Computed values

## Ni31Ca (space group #139)
r2SCAN, harmonic results
ratio of the frequencies just above and just below the lowest phonon gap in r2SCAN (1 for a gapless spectrum): 1.07
DFT-r2SCAN zero point energy: 37.5 meV/atom
r2SCAN vibrational entropy at 298 K: 893 J/(mol K)

## B20 cobalt monosilicide (CoSi) (space group #198)
DFT (r2SCAN) results
phonon entropy Sph(50 K): 1.0 J/(mol K)
phonon entropy Sph(100 K): 6.8 J/(mol K)
phonon entropy Sph(200 K): 24.6 J/(mol K)
phonon entropy Sph(298 K): 40.0 J/(mol K)
phonon entropy Sph(600 K): 71.8 J/(mol K)
phonon entropy Sph(1000 K): 96.6 J/(mol K)
experimental value: standard entropy = 10.3 cal/(mol K) (single crystal, 298 K)

## KCrO2 (potassium chromite) (space group #166)
r2SCAN+U results
Cv(50 K): 7.2 J/(mol K)
Cv(100 K): 28.0 J/(mol K)
Cv(200 K): 61.6 J/(mol K)
Cv(298 K): 78.4 J/(mol K)
Cv(600 K): 93.6 J/(mol K)
Cv(1000 K): 97.6 J/(mol K)

## Nb6TaZr (space group #38)
DFT (r2SCAN) results
E_above_hull: 53 meV/atom
cohesive energy (E_coh): 6.48 eV/atom
DOS(EF): 1.48 per eV per atom
Sommerfeld parameter γ from the bare DOS at EF: 27.84 mJ/(mol K²)
mass per unit volume: 9.28 g/cm³
E_form (SOC): 0.049 eV/atom